Calculated properties

- Zr3PdPt2Sn3 in P3m1: r2SCAN+rVV10 crystal density 9.74 g cm⁻³, signed distance to the hull of all other phases (positive above) 0 meV per atom, cohesive energy (E_coh) 6.06 eV atom⁻¹
- MgNi3Be2 in P4/mmm, tetragonal: phonons alone in PBEsol, at 300 K electron mean free path λ (300 K) 23.5 nm
- Zr2VCN2 in I4mm: DFT (PBEsol) (remark: doubtful) elastic tensor component C33 554.3 GPa, elastic tensor component C44 124.7 GPa, polarization-averaged intraband plasma energy 4.904 eV, basal-plane Drude plasma energy ħω_p 5.569 eV, c-axis unscreened plasma energy 3.182 eV, ρ × λ (directional average) 9.210 10⁻¹⁶ Ω m²
- NaMgCl3 in R-3: DFT (PBEsol) volume 23 Å³ per atom
- rorisite (CaFCl) in P4/nmm, tetragonal, pressure: 6 GPa: DFT (PBEsol) lowest zone-center optical phonon frequency (negative if imaginary) 160.7 1/cm, Tr(κL)/3 at 300 K 6.721 W/mK, lattice contribution to the thermal conductivity normal to the c axis at 300 K 7.598 W/mK, c-axis component of the lattice thermal conductivity tensor at 300 K 4.966 W/mK, isotopically pure lattice thermal conductivity κ_pure at 300 K, averaged over x, y and z 6.892 W/mK
- OsOF3 in I4/m, tetragonal: r2SCAN+rVV10 maximum magnetic moment on an individual atom 0.95 μ_B, μ_0M_s 0.00 T, energy of the lowest non-ferromagnetic order relative to the ferromagnetic state -197 meV per magnetic atom
- LuPaO4 in P4/mmm, tetragonal: DD-r2SCANH with spin-orbit coupling lowest direct band-to-band transition energy minus band gap in DD-r2SCANH 0.25 eV
- Cs5GdS4 in C2/c: DFT (PBE) volume 46 Å³ per atom
- NaPF6 in Fm-3m, cubic, under biaxial strain of +4.5% in the (001) plane, other dimensions fixed: HSE06@PBE computed band gap Eg 9.5 eV
- Hg6Sb2OF12 in P1: r2SCAN meta-GGA volume 19 Å³ per atom
- In3AlN3As in Pm, on the lattice of In3AlN3P: DFT (PBEsol) near-Fermi-level density of states (DOS, window half-width ≈ 0.2 eV) 0.101 states/eV per atom
- Ba2AuN in Cmcm, orthorhombic: r2SCAN+rVV10 crystal density 7.53 g cm⁻³, signed distance to the hull of all other phases (positive above) 31 meV per atom, cohesive energy (E_coh) 3.96 eV atom⁻¹, density of states at the Fermi level 0.12 per eV per atom
- ScInN2 in P-4m2, +0.5% biaxial strain in the (001) plane: DFT (PBEsol) directional harmonic mean hole mass ⟨1/mh*⟩⁻¹ 1.129 m0, Hill shear modulus 44.28 GPa, Hill Young's modulus EH 120.1 GPa, elastic tensor component C11 229.9 GPa, elastic tensor component C12 77.23 GPa
- Ca2Fe2O5 in Cmce: r2SCAN+U crystal density 4.18 g cm⁻³; vs experimental value: Ca2Fe2O5 (Pnma): density 4 g/cm³
- ZrTaN2 in P-6m2, hexagonal: DFT (PBEsol) computed band gap Eg 0.0 eV
- GdOBr in Pmmn, orthorhombic: DFT (PBE) maximum magnetic moment on an individual atom 6.78 μ_B, μ_0M_s 0.00 T, energy of the lowest non-ferromagnetic order relative to the ferromagnetic state -8 meV per magnetic atom